DFT results

r2SCAN+rVV10 run on monoclinic La6PtS5 (C2/m) finished: energy above the convex hull = 21 meV/atom, crystal binding energy relative to isolated atoms = 6.15 eV/atom, DOS at EF = 0.42 per eV per atom, Sommerfeld constant without mass enhancement = 11.9 mJ/(mol K²), density = 6.39 g cm⁻³, energy of formation including the spin-orbit interaction = -2.236 eV/atom
r2SCAN run on tetragonal YFe2B2C (I4/mmm) finished: energy above the convex hull = 60 meV/atom, crystal binding energy relative to isolated atoms = 5.94 eV/atom, DOS at EF = 0.39 per eV per atom, Sommerfeld constant without mass enhancement = 5.52 mJ/(mol K²), density = 5.71 g cm⁻³
r2SCAN+rVV10 run on TiBiH (P4/nmm) finished: energy above the convex hull = 5 meV/atom, crystal binding energy relative to isolated atoms = 3.65 eV/atom, DOS at EF = 0.45 per eV per atom, Sommerfeld constant without mass enhancement = 3.18 mJ/(mol K²), density = 8.48 g cm⁻³, energy of formation including the spin-orbit interaction = -0.370 eV/atom
r2SCAN run on orthorhombic La3CoSn7 (Amm2) finished: energy above the convex hull = 7 meV/atom, crystal binding energy relative to isolated atoms = 4.18 eV/atom, DOS at EF = 0.39 per eV per atom, Sommerfeld constant without mass enhancement = 10.1 mJ/(mol K²), density = 7.38 g cm⁻³, energy of formation including the spin-orbit interaction = -0.600 eV/atom
r2SCAN run on Ni3AuAs8 (R-3) finished: energy above the convex hull = 20 meV/atom, crystal binding energy relative to isolated atoms = 3.56 eV/atom, DOS at EF = 0.29 per eV per atom, Sommerfeld constant without mass enhancement = 8.3 mJ/(mol K²), density = 8.01 g cm⁻³, energy of formation including the spin-orbit interaction = -0.208 eV/atom
r2SCAN run on trigonal Ti3NbGa2 (P-3m1) finished: energy above the convex hull = 0.0 meV/atom, crystal binding energy relative to isolated atoms = 4.83 eV/atom, DOS at EF = 0.68 per eV per atom, Sommerfeld constant without mass enhancement = 9.60 mJ/(mol K²), density = 6.46 g cm⁻³
r2SCAN run on monoclinic RbRa2IrO6 (P21/c) finished: energy above the convex hull = 15 meV/atom, crystal binding energy relative to isolated atoms = 4.59 eV/atom, DOS at EF = 0.33 per eV per atom, Sommerfeld constant without mass enhancement = 7.8 mJ/(mol K²), density = 7.72 g cm⁻³, energy of formation including the spin-orbit interaction = -1.813 eV/atom
r2SCAN+rVV10 run on monoclinic Y6PtTe5 (C2/m) finished: energy above the convex hull = 0.0 meV/atom, crystal binding energy relative to isolated atoms = 5.31 eV/atom, DOS at EF = 0.23 per eV per atom, Sommerfeld constant without mass enhancement = 6.6 mJ/(mol K²), density = 6.52 g cm⁻³, energy of formation including the spin-orbit interaction = -1.578 eV/atom
r2SCAN run on tetragonal Y2Ru5SnSi2 (P4/mbm) finished: energy above the convex hull = 0.0 meV/atom, crystal binding energy relative to isolated atoms = 5.92 eV/atom, DOS at EF = 0.30 per eV per atom, Sommerfeld constant without mass enhancement = 7.0 mJ/(mol K²), density = 8.69 g cm⁻³, energy of formation including the spin-orbit interaction = -0.683 eV/atom
r2SCAN+rVV10 run on monoclinic CrMo2Te6 (C2/m) finished: energy above the convex hull = 37 meV/atom, crystal binding energy relative to isolated atoms = 3.71 eV/atom, DOS at EF = 0.31 per eV per atom, Sommerfeld constant without mass enhancement = 6.57 mJ/(mol K²), density = 7.28 g cm⁻³, energy of formation including the spin-orbit interaction = -0.292 eV/atom
r2SCAN run on hexagonal Y3Pt2AgIn3 (P-62m) finished: energy above the convex hull = 0.0 meV/atom, crystal binding energy relative to isolated atoms = 4.69 eV/atom, DOS at EF = 0.44 per eV per atom, Sommerfeld constant without mass enhancement = 9.36 mJ/(mol K²), density = 9.30 g cm⁻³, energy of formation including the spin-orbit interaction = -0.931 eV/atom
r2SCAN run on orthorhombic CuNiS2 (Cmc21) finished: energy above the convex hull = 20 meV/atom, crystal binding energy relative to isolated atoms = 3.99 eV/atom, DOS at EF = 0.14 per eV per atom, Sommerfeld constant without mass enhancement = 1.28 mJ/(mol K²), density = 4.73 g cm⁻³